Calculated properties

Task: estimate the r2SCAN+rVV10 and r2SCAN result for K4ZnP2 in R-3m.
Answer: dimensionless Fröhlich coupling strength for electrons 1.42, e⁻ polaron binding energy 32 meV, polaron mass for electrons 0.38 m₀, hole Fröhlich coupling constant 5.27, stabilisation energy of the hole polaron 127 meV and averaged LO-phonon energy E_LO 22 meV

Q: What does r2SCAN give for Al2Zn3S6 in R3?
A: The dimensionless Fröhlich coupling strength for electrons is 0.714, the e⁻ polaron binding energy is 30 meV, the polaron mass for electrons is 0.28 m₀, the hole Fröhlich coupling constant is 2.06, the stabilisation energy of the hole polaron is 89 meV and the hole polaron effective mass is 2.8 m₀.

Task: estimate the r2SCAN result for Hf2Y2O5S2 in I4/mmm.
Answer: dimensionless Fröhlich coupling strength for electrons 1.87, e⁻ polaron binding energy 119 meV, hole Fröhlich coupling constant 2.23, stabilisation energy of the hole polaron 143 meV and hole polaron effective mass 1.9 m₀

Task: estimate the r2SCAN result for SrTiSi3O9 in P-6c2.
Answer: dimensionless Fröhlich coupling strength for electrons 8.58 and averaged LO-phonon energy E_LO 68 meV

Task: estimate the r2SCAN result for langasite-type NbAl3Ca3Si2O14.
Answer: dimensionless Fröhlich coupling strength for electrons 9.20 and averaged LO-phonon energy E_LO 60 meV

Task: estimate the r2SCAN+rVV10 and r2SCAN result for PbTl4I6 in Pbam.
Answer: dimensionless Fröhlich coupling strength for electrons 2.24, e⁻ polaron binding energy 26 meV, polaron mass for electrons 0.52 m₀ and averaged LO-phonon energy E_LO 11 meV

Q: What does r2SCAN+rVV10 and r2SCAN give for CaLa2Te4 in I-42d?
A: The dimensionless Fröhlich coupling strength for electrons is 1.03, the e⁻ polaron binding energy is 21 meV, the polaron mass for electrons is 0.58 m₀ and the averaged LO-phonon energy E_LO is 20 meV.

Task: estimate the r2SCAN result for ZnBa3Sb2O9 in P63/mmc.
Answer: dimensionless Fröhlich coupling strength for electrons 2.00, e⁻ polaron binding energy 100 meV, polaron mass for electrons 0.48 m₀ and averaged LO-phonon energy E_LO 49 meV

Q: What does r2SCAN give for delafossite CuSmO2?
A: The dimensionless Fröhlich coupling strength for electrons is 1.79, the e⁻ polaron binding energy is 88 meV, the polaron mass for electrons is 0.92 m₀ and the averaged LO-phonon energy E_LO is 48 meV.

Task: estimate the r2SCAN result for Pb2As3O6Br in P21/m.
Answer: dimensionless Fröhlich coupling strength for electrons 4.41, e⁻ polaron binding energy 131 meV, polaron mass for electrons 2.6 m₀ and averaged LO-phonon energy E_LO 28 meV

Q: What does r2SCAN give for MoBa2O5 in P1?
A: The dimensionless Fröhlich coupling strength for electrons is 10.2 and the averaged LO-phonon energy E_LO is 40 meV.

Task: estimate the r2SCAN result for Pt2La2O7 in Fd-3m.
Answer: dimensionless Fröhlich coupling strength for electrons 1.75, e⁻ polaron binding energy 71 meV, polaron mass for electrons 1.6 m₀, hole Fröhlich coupling constant 2.18, stabilisation energy of the hole polaron 89 meV and hole polaron effective mass 2.7 m₀

Q: What does r2SCAN give for CuYOTe in P4/nmm?
A: The dimensionless Fröhlich coupling strength for electrons is 1.65, the e⁻ polaron binding energy is 57 meV, the polaron mass for electrons is 1.5 m₀, the hole Fröhlich coupling constant is 1.42, the stabilisation energy of the hole polaron is 49 meV and the hole polaron effective mass is 0.66 m₀.

Task: estimate the r2SCAN result for ErNaS2 in R-3m.
Answer: dimensionless Fröhlich coupling strength for electrons 1.87, e⁻ polaron binding energy 73 meV, polaron mass for electrons 0.80 m₀, hole Fröhlich coupling constant 2.24, stabilisation energy of the hole polaron 87 meV and hole polaron effective mass 1.5 m₀

Task: estimate the r2SCAN result for Ga3O7As in R3m.
Answer: dimensionless Fröhlich coupling strength for electrons 1.49, e⁻ polaron binding energy 101 meV, polaron mass for electrons 0.40 m₀, hole Fröhlich coupling constant 6.15 and averaged LO-phonon energy E_LO 67 meV

Q: What does r2SCAN+rVV10 and r2SCAN give for KH7C3O3 in C2/m?
A: The dimensionless Fröhlich coupling strength for electrons is 2.84, the e⁻ polaron binding energy is 171 meV, the polaron mass for electrons is 1.9 m₀, the hole Fröhlich coupling constant is 4.44 and the stabilisation energy of the hole polaron is 274 meV.

Q: What does r2SCAN+rVV10 and r2SCAN give for B1 barium monosulfide?
A: The dimensionless Fröhlich coupling strength for electrons is 2.10, the e⁻ polaron binding energy is 69 meV, the polaron mass for electrons is 0.69 m₀, the hole Fröhlich coupling constant is 3.03, the stabilisation energy of the hole polaron is 101 meV and the hole polaron effective mass is 1.8 m₀.

Task: estimate the r2SCAN+rVV10 and r2SCAN result for BiSbTeSe2 in R3m.
Answer: dimensionless Fröhlich coupling strength for electrons 0.422, e⁻ polaron binding energy 7.6 meV, polaron mass for electrons 0.23 m₀, hole Fröhlich coupling constant 0.571, stabilisation energy of the hole polaron 10 meV and hole polaron effective mass 0.43 m₀

Task: estimate the r2SCAN result for Ir2ZnSe4 in Fd-3m.
Answer: dimensionless Fröhlich coupling strength for electrons 0.096, e⁻ polaron binding energy 1.7 meV, polaron mass for electrons 0.28 m₀ and averaged LO-phonon energy E_LO 18 meV

Task: estimate the r2SCAN result for AgYF4 in P4/mmm.
Answer: dimensionless Fröhlich coupling strength for electrons 3.48, e⁻ polaron binding energy 179 meV, polaron mass for electrons 1.2 m₀ and averaged LO-phonon energy E_LO 49 meV

Task: estimate the r2SCAN+rVV10 and r2SCAN result for KPrS2 in R-3m.
Answer: dimensionless Fröhlich coupling strength for electrons 2.05, e⁻ polaron binding energy 74 meV, polaron mass for electrons 0.86 m₀, hole Fröhlich coupling constant 2.47, stabilisation energy of the hole polaron 90 meV and hole polaron effective mass 1.5 m₀

Q: What does r2SCAN give for HfLa2N2Se2 in I4/mmm?
A: The dimensionless Fröhlich coupling strength for electrons is 1.45, the e⁻ polaron binding energy is 58 meV, the polaron mass for electrons is 0.52 m₀, the hole Fröhlich coupling constant is 1.44, the stabilisation energy of the hole polaron is 59 meV and the hole polaron effective mass is 0.59 m₀.